Simulation summary

When the (100) surface plane of Rb2CuBr3 (space group Pnma) (Rb-terminated, with Br and Br beneath) is calculated with r²SCAN+rVV10, the filled surface-state level above E_v is 0.21 eV and the isotropic part of the surface stress tensor (positive for tension) is 0.1 N/m.